DFT results

[r2SCAN, harmonic, at constant volume] Ti5Ir (Cmmm, No. 65): harmonic heat capacity at 298 K by r2SCAN = 140.4 J/(mol K)
[r2SCAN, harmonic, at constant volume] HfZr5N6 (C2/m, No. 12): harmonic heat capacity at 298 K by r2SCAN = 238 J/(mol K)
[r2SCAN, harmonic, at constant volume] CaCuGa4 (Cmcm, No. 63), element: Ga: harmonic heat capacity at 298 K by r2SCAN = 143.4 J/(mol K)
[r2SCAN, harmonic, at constant volume] SrPdAl6 (P4/mmm, No. 123): harmonic heat capacity at 298 K by r2SCAN = 180.8 J/(mol K)
[r2SCAN, harmonic, at constant volume] Mg3Al2Si3O12 (Ia-3d, No. 230): harmonic heat capacity at 298 K by r2SCAN = 326 J/(mol K); vs observed: heat capacity = 328 J/(mol K) (pyrope (garnet))
[r2SCAN, harmonic, at constant volume] Sr2ZnSi3 (Fmmm, No. 69): harmonic heat capacity at 298 K by r2SCAN = 136.8 J/(mol K)
[r2SCAN, harmonic, at constant volume] ZnTi2N3 (R3m): harmonic heat capacity at 298 K by r2SCAN = 114.6 J/(mol K)
[r2SCAN, harmonic, at constant volume] AlAsO4 (Cmmm, No. 65): harmonic heat capacity at 298 K by r2SCAN = 96.0 J/(mol K)
[r2SCAN, harmonic, at constant volume] rock salt TiC, element: Ti: harmonic heat capacity at 298 K by r2SCAN = 33.8 J/(mol K); vs observed: heat capacity = 8.08 cal/(mol K) (298.15 K, low-temperature calorimetry)
[r2SCAN, harmonic, at constant volume] MnPd2 (Pnma, No. 62): harmonic heat capacity at 298 K by r2SCAN = 71.4 J/(mol K)
[r2SCAN, harmonic, at constant volume] Ti7GaC8 (Fm-3m, No. 225): harmonic heat capacity at 298 K by r2SCAN = 285 J/(mol K)
[r2SCAN, harmonic, at constant volume] monoclinic SrBiO3: harmonic heat capacity at 298 K by r2SCAN = 108.0 J/(mol K)